Compound & Symmetry & Theory & Result \\
\hline
C$_{14}$H$_{19}$NO$_{4}$S & P2$_{1}$, monoclinic & r²SCAN+rVV10 & mean Bader effective charge Q$_{B}$ of C 0.29 e; mean Bader effective charge Q$_{B}$ of H 0.11 e; mean Bader effective charge Q$_{B}$ of O -1.21 e; mean Bader effective charge Q$_{B}$ of N -1.29 e; mean Bader effective charge Q$_{B}$ of S 0.00 e \\
FeOF & P2$_{1}$/c, monoclinic & r²SCAN+U & mean Bader effective charge Q$_{B}$ of Fe 1.97 e; mean Bader effective charge Q$_{B}$ of O -1.18 e; mean Bader effective charge Q$_{B}$ of F -0.79 e \\
TiV$_{2}$Co & Immm, orthorhombic & r²SCAN & mean Bader effective charge Q$_{B}$ of Ti 1.15 e; mean Bader effective charge Q$_{B}$ of V 0.15 e; mean Bader effective charge Q$_{B}$ of Co -1.45 e \\
LuRh$_{2}$ Laves phase & - & r²SCAN & mean Bader effective charge Q$_{B}$ of Lu 1.62 e; mean Bader effective charge Q$_{B}$ of Rh -0.81 e \\
LuCu3S3 & R-3 & r²SCAN & mean Bader effective charge Q$_{B}$ of Lu 1.92 e; mean Bader effective charge Q$_{B}$ of Cu 0.48 e; mean Bader effective charge Q$_{B}$ of S -1.12 e \\
SrMgPd$_{5}$P$_{2}$ & P4/mmm, tetragonal & r²SCAN & mean Bader effective charge Q$_{B}$ of Sr 1.40 e; mean Bader effective charge Q$_{B}$ of Mg 1.60 e; mean Bader effective charge Q$_{B}$ of Pd -0.44 e; mean Bader effective charge Q$_{B}$ of P -0.39 e \\
MgNiRhAl & F$\bar{4}$3m, cubic & r²SCAN & mean Bader effective charge Q$_{B}$ of Mg 1.60 e; mean Bader effective charge Q$_{B}$ of Ni -1.06 e; mean Bader effective charge Q$_{B}$ of Rh -2.25 e; mean Bader effective charge Q$_{B}$ of Al 1.71 e \\
half-Heusler TiIrSn & - & r²SCAN & mean Bader effective charge Q$_{B}$ of Ti 1.50 e; mean Bader effective charge Q$_{B}$ of Ir -1.89 e; mean Bader effective charge Q$_{B}$ of Sn 0.38 e \\